DFT results

Rb₂PbCdBr₄Cl₂ (P2₁/c, #14) | HSE06 | calculated minimum vertical gap between the valence and conduction bands 3.90 eV
potassium gold vanadium selenide K₂AuVSe₄ (Fddd, #70) | r2SCAN+rVV10 | calculated minimum vertical gap between the valence and conduction bands 1.15 eV | calculated fundamental gap including spin–orbit effects 1.06 eV
AcCrO₄Br (C2/m, #12) | HSE06 | calculated minimum vertical gap between the valence and conduction bands 2.18 eV | calculated fundamental gap including spin–orbit effects 2.04 eV | calculated min. direct gap (incl. SOC) 2.14 eV
FrHF2 (I4/mcm) | r2SCAN | calculated minimum vertical gap between the valence and conduction bands 6.63 eV | calculated fundamental gap including spin–orbit effects 6.44 eV | calculated min. direct gap (incl. SOC) 6.44 eV
Rb2SrThO4 (P2/m) | HSE06 | calculated minimum vertical gap between the valence and conduction bands 4.50 eV | calculated fundamental gap including spin–orbit effects 4.36 eV | calculated min. direct gap (incl. SOC) 4.39 eV
Hf3Au4Sn4 (I-42m) | r2SCAN | calculated minimum vertical gap between the valence and conduction bands 1.13 eV | calculated fundamental gap including spin–orbit effects 0.50 eV
bismuth titanium oxide Bi₂TiO₅ (Cmc2₁, #36) | HSE06 | calculated minimum vertical gap between the valence and conduction bands 3.88 eV
ZrBr3 (P63/mcm) | HSE06 | calculated minimum vertical gap between the valence and conduction bands 1.03 eV
Sr₂OTe (P4/nmm, #129) | HSE06 | calculated minimum vertical gap between the valence and conduction bands 2.84 eV | calculated fundamental gap including spin–orbit effects 2.62 eV
YZrSbO₆ (P3̄1c, #163) | HSE06 | calculated minimum vertical gap between the valence and conduction bands 5.45 eV | calculated fundamental gap including spin–orbit effects 5.45 eV | calculated min. direct gap (incl. SOC) 5.45 eV
NaCm(SO₄)₂ (P1̄, #2) | HSE06 | calculated minimum vertical gap between the valence and conduction bands 6.97 eV | calculated fundamental gap including spin–orbit effects 6.22 eV
KLiAgSbSe₂S₂ (C2, #5) | HSE06 | calculated minimum vertical gap between the valence and conduction bands 2.03 eV